Within r2SCAN meta-GGA, Ge replacing Al, Ga or In at the interface of In0.5Al0.5P grown on (001) In0.5Ga0.5P (incorporated dose: 1.55x10^14 at/cm2) is found to have an energy to transfer the dopant from the In0.5Ga0.5P interior to the interface of 0.01 eV, an energy to transfer the dopant from the In0.5Al0.5P interior to the interface of -0.01 eV and a site-energy difference ΔE (In0.5Al0.5P interior − In0.5Ga0.5P interior) of 0.02 eV.
Within r2SCAN meta-GGA, intermetallic ScFePt2 (space group No. 123) is found to have a mean ε2 over 800–2500 nm (interband only, no Drude term) of 32.